Simulation summary

* tetragonal Ba$_5$MgIn$_4$ (P4/mmm): r²SCAN density of states at the Fermi energy 0.76 per eV per atom
* RbGeF3 (R3m): r²SCAN magnetic moment 0.00 μB per atom
* hexagonal TcBr$_3$ (P6$_3$/mcm): r²SCAN+rVV10 E above hull 37 meV per atom, cohesive energy (E$_{coh}$) 3.27 eV atom⁻¹, density ρ 5.06 g/cm^3
* monoclinic HfO$_2$, interstitial H atom adjacent to interstitial O (H$_\text{i}$–O$_\text{i}$): PBE0 E$_b$ for H$_\text{i}^{+}$ + O$_\text{i}^{0}$ ⇌ (H$_\text{i}$–O$_\text{i}$)$^{+}$ (isolated defects minus complex) 0.24 eV, E$_b$ for H$_\text{i}^{+}$ + O$_\text{i}^{2-}$ ⇌ (H$_\text{i}$–O$_\text{i}$)$^{-}$ (isolated defects minus complex) 1.10 eV, E$_b$ for H$_\text{i}^{-}$ + O$_\text{i}^{2-}$ ⇌ (H$_\text{i}$–O$_\text{i}$)$^{3-}$ (isolated defects minus complex) -0.10 eV
* CeAg8Se6 (R-3): r²SCAN ΔE(VB1–VB2) 0.00 eV
* trigonal CaSb$_2$O$_6$(10$\bar{1}$2)/4H SiC(11$\bar{2}$0) stack: r²SCAN+rVV10 work of interfacial separation 2.23 J/m^2, closest atomic contact across the interface 1.74 Å, interface dipole potential -1.49 eV
* α-YSF (P4/nmm), interstitial Y, in the growth that favours it most: r²SCAN with HSE06 band edges (remark: further charges may be stable) defect formation enthalpy with the Fermi energy at midgap 3.26 eV
* boussingaultite ((NH$_4$)$_2$Mg(SO$_4$)$_2$·6H$_2$O): r²SCAN+rVV10 E above hull 0.0 meV per atom, cohesive energy (E$_{coh}$) 3.86 eV atom⁻¹, density ρ 1.79 g/cm^3 [lab value: density = 1.723 g/cm³ (boussingaultite, 298 K)]
* Y4SnCSb (Cmcm): r²SCAN shear modulus μ 42.3 GPa, tensile modulus 106 GPa, Poisson's coefficient ν 0.26, density ρ 5.57 g/cm^3, bulk modulus −V(∂P/∂V) 72.5 GPa, universal anisotropy index A^U 0.83
* cubic Ba$_2$BiTaO$_6$, external pressure of 10 GPa: r²SCAN average electron effective mass 0.91 m_0
* hexagonal Rb$_2$Si$_4$O$_9$ (P6$_3$/m), T = 600 K: r²SCAN median mean free path Λ of thermal energy carriers 3.0 nm, κ-weighted median phonon speed 3.0 km s⁻¹, median τ$_{ph}$ (heat carriers) 2.0 ps
* FeGeSbO6 (P42nm): r²SCAN+U principal EFG component V$_{zz}$ at the Fe site 2.75 ×10²¹ V/m², asymmetry parameter of the electric field gradient at Fe 0.29, principal EFG component V$_{zz}$ at the Ge site -2.60 ×10²¹ V/m², asymmetry parameter of the electric field gradient at Ge 0.34, Ge NQCC (absolute value) 12.3 MHz, highest Ge NQR frequency 2.03 MHz